| Crystal | Space group | Method | Result |
|---|---|---|---|
| triclinic silver iron vanadium oxide (AgFeV₂O₇) | P1̄ | r²SCAN+U | shear modulus 36.5 GPa; Young's modulus 96.5 GPa; Poisson ratio 0.32; density 4.42 g/cm³; hydrostatic bulk modulus 86.8 GPa; universal anisotropy index 1.0 |
| orthorhombic intermetallic Sc₆AgAl₅ | Cmmm | r²SCAN | shear modulus 39.1 GPa; Young's modulus 101 GPa; Poisson ratio 0.30; density 3.64 g/cm³; hydrostatic bulk modulus 82.7 GPa; universal anisotropy index 7.3 |
| monoclinic Lu(SeO₃)F | P2₁/c | r²SCAN | shear modulus 49.9 GPa; Young's modulus 122 GPa; Poisson ratio 0.23; density 6.85 g/cm³; hydrostatic bulk modulus 70.4 GPa; universal anisotropy index 0.63 |
| cubic magnesium rhodium boride (Mg₈Rh₄B) | Fd3̄m | r²SCAN | shear modulus 30.7 GPa; Young's modulus 81.9 GPa; Poisson ratio 0.33; density 4.57 g/cm³; hydrostatic bulk modulus 82.6 GPa; universal anisotropy index 0.01 |
| monoclinic niobium molybdenum oxide (Nb₂MoO₈) | P2₁/c | r²SCAN+rVV10 | shear modulus 74 GPa; Young's modulus 178 GPa |
| CsFeO2 | P21 | r²SCAN | shear modulus 22 GPa; Young's modulus 56 GPa |
| monoclinic Zn₂TeF₈ | C2/m | r²SCAN | shear modulus 22.8 GPa; Young's modulus 61.8 GPa; Poisson ratio 0.35; density 4.73 g/cm³; hydrostatic bulk modulus 67.9 GPa; universal anisotropy index 1.9 |
| hexagonal yttrium rhodium antimonide (YRh₆Sb₄) | P6̄m2 | r²SCAN | shear modulus 49.5 GPa; Young's modulus 135 GPa; Poisson ratio 0.37; density 9.97 g/cm³; hydrostatic bulk modulus 168 GPa; universal anisotropy index 0.01 |
| monoclinic MnF₃ (manganese trifluoride) | C2/c | r²SCAN+U | shear modulus 23 GPa; Young's modulus 54 GPa |
| monoclinic strontium chromium selenide (SrCr₅Se₈) | Cm | r²SCAN | shear modulus 29.2 GPa; Young's modulus 74.5 GPa; Poisson ratio 0.28; density 5.35 g/cm³; hydrostatic bulk modulus 53.3 GPa; universal anisotropy index 0.39 |
| Rh2ZnGa | Fm-3m | r²SCAN | shear modulus 96 GPa; Young's modulus 250 GPa |
| monoclinic silver cadmium telluride (AgCdTe₄) | P2₁/c | r²SCAN | shear modulus 17 GPa; Young's modulus 45 GPa |
| orthorhombic Cu₂O(SeO₃)₂ | Pba2 | r²SCAN+rVV10 | shear modulus 29.2 GPa; Young's modulus 72.4 GPa; Poisson ratio 0.24; density 4.93 g/cm³; hydrostatic bulk modulus 36.4 GPa; universal anisotropy index 3.9 |
| trigonal CdPdAs₄O₁₂ | P3̄1m | r²SCAN | shear modulus 76 GPa; Young's modulus 197 GPa |
| tetragonal intermetallic Ti₈CoPd₃ | P4/mmm | r²SCAN | shear modulus 65.4 GPa; Young's modulus 171 GPa; Poisson ratio 0.31; density 6.77 g/cm³; hydrostatic bulk modulus 149 GPa; universal anisotropy index 0.87 |
| triclinic C₁₀H₁₂N₂O₄S | P1̄ | r²SCAN+rVV10 | shear modulus 6.5 GPa; Young's modulus 16.9 GPa; Poisson ratio 0.30; density 1.58 g/cm³; hydrostatic bulk modulus 12.7 GPa; universal anisotropy index 5.9 |
| 2H-tantalum ditelluride | - | r²SCAN+D4 | shear modulus 21 GPa; Young's modulus 52 GPa |
| monoclinic silver scandium tungsten oxide (AgScW₂O₈) | C2/c | r²SCAN | shear modulus 44.0 GPa; Young's modulus 118 GPa; Poisson ratio 0.35; density 7.29 g/cm³; hydrostatic bulk modulus 126 GPa; universal anisotropy index 1.1 |
| trigonal manganese cobalt nickel germanide (MnCoNi₂Ge₂) | P3̄m1 | r²SCAN | shear modulus 72 GPa; Young's modulus 188 GPa |
| orthorhombic titanium gallium oxide (Ti₃GaO) | Cmcm | r²SCAN | shear modulus 82 GPa; Young's modulus 211 GPa |
| trigonal intermetallic CuAuSn₂ | P3̄m1 | r²SCAN | shear modulus 33.1 GPa; Young's modulus 88.4 GPa; Poisson ratio 0.33; density 10 g/cm³; hydrostatic bulk modulus 88.7 GPa; universal anisotropy index 1.0 |
| hexagonal intermetallic Ta₃Co₁₆ | P6₃/m | r²SCAN | shear modulus 74 GPa; Young's modulus 199 GPa |
| La8BiSe7 | Fm-3m | r²SCAN | shear modulus 35 GPa; Young's modulus 91 GPa |
| hexagonal intermetallic Sc₅MgAl₃ | P6₃/mcm | r²SCAN | shear modulus 52.9 GPa; Young's modulus 127 GPa; Poisson ratio 0.20; density 2.91 g/cm³; hydrostatic bulk modulus 70.8 GPa; universal anisotropy index 0.10 |
| tetragonal barium iron oxide (Ba₃Fe₂O₆) | I4/mmm | r²SCAN+U | shear modulus 49 GPa; Young's modulus 127 GPa |
| V5Al2 | C2/m | r²SCAN | shear modulus 76.3 GPa; Young's modulus 192 GPa; Poisson ratio 0.26; density 5.18 g/cm³; hydrostatic bulk modulus 132 GPa; universal anisotropy index 0.84 |
| cubic lutetium ruthenium germanide (Lu₄Ru₇Ge₆) | Im3̄m | r²SCAN | shear modulus 86.3 GPa; Young's modulus 220 GPa; Poisson ratio 0.28; density 10.9 g/cm³; hydrostatic bulk modulus 165 GPa; universal anisotropy index 0.03 |
| Fe10Si | C2/m | r²SCAN | shear modulus 80.5 GPa; Young's modulus 211 GPa; Poisson ratio 0.31; density 7.67 g/cm³; hydrostatic bulk modulus 183 GPa; universal anisotropy index 1.5 |
| hexagonal intermetallic Ca₂Ir₃Al | P6₃/mmc | r²SCAN | shear modulus 46.1 GPa; Young's modulus 124 GPa; Poisson ratio 0.35; density 10.7 g/cm³; hydrostatic bulk modulus 138 GPa; universal anisotropy index 0.39 |
| monoclinic intermetallic CeCoGa | C2/m | r²SCAN | shear modulus 48.0 GPa; Young's modulus 122 GPa; Poisson ratio 0.28; density 8.20 g/cm³; hydrostatic bulk modulus 88.9 GPa; universal anisotropy index 1.6 |
| Mg3HfZr3 | P63/m | r²SCAN | shear modulus 40.4 GPa; Young's modulus 102 GPa; Poisson ratio 0.27; density 5.54 g/cm³; hydrostatic bulk modulus 72.7 GPa; universal anisotropy index 0.10 |
| hexagonal scandium rhodium zinc germanide (Sc₃RhZn₃Ge₂) | P6̄2m | r²SCAN | shear modulus 54.9 GPa; Young's modulus 141 GPa; Poisson ratio 0.28; density 6.26 g/cm³; hydrostatic bulk modulus 106 GPa; universal anisotropy index 0.48 |